Computed values

Ba₄Nb₂WO₁₂ (R3m, no. 160), mobile electrons; r2SCAN+SOC; 300 K Seebeck coefficient when doped to 1e+18 carriers per cubic centimeter -546 μV/K; 300 K Seebeck coefficient when doped to 1e+19 carriers per cubic centimeter -349 μV/K; 300 K Seebeck coefficient when doped to 1e+20 carriers per cubic centimeter -165 μV/K; 300 K Seebeck coefficient when doped to 1e+21 carriers per cubic centimeter -83 μV/K
Sc₃Pd₂Ni (P4/mmm, no. 123), -2% [110] uniaxial strain; r²SCAN; min. optical phonon freq. at Γ (imag. as negative) 74.00 cm⁻¹
Ca2AuGa3 (Cm); r²SCAN; width of the energy range where the principal components of Re ε differ in sign 0.00 eV; mean interband ε″ (800–2500 nm) 27
CaSn0.875Zr0.125O3 (Pnma), random alloy; r²SCAN; avg. NN spacing (Sn–O) 2.07 Å; avg. NN spacing (Zr–O) 2.09 Å
Ca₃GaP (Pnma, no. 62); r2SCAN+rVV10; optical reflectivity R at 450 nm 30 %; optical reflectivity R at 550 nm 38 %; optical reflectivity R at 633 nm 46 %; optical reflectivity R at 650 nm 46 %
BaLa₂Ge₂S₈ (Cc, no. 9); r2SCAN+rVV10 and r2SCAN; elastic stiffness C46 -2.0 GPa
Y₂Cu₂Tl (Cmmm, no. 65); Meep, on r2SCAN; wire grid polarizer contrast ratio at 248 nm 21.0 dB; wire-grid transmission for the passed polarisation at 248 nm 45 %
Hf₅MoN₆ (P6̄m2, no. 187), Hf_Mo⁰, supercell of 48 atoms; GGA-PBEsol; density of states N(E) averaged over approximately E_F ± 0.4 eV 0.333 states/eV per atom